{"formula": "Ga5RhLa", "sg": "P4/mmm", "xc": "WC", "formation enthalpy [eV atom⁻¹]": -0.61}
{"formula": "Al5ScY4", "sg": "P4/mmm", "xc": "r²SCAN", "bulk modulus B [GPa]": 68}